triclinic Ag16Cu8P8PoS31 (P1) was studied in r2SCAN, where its magnetic moment per formula unit equals 0.00 μB.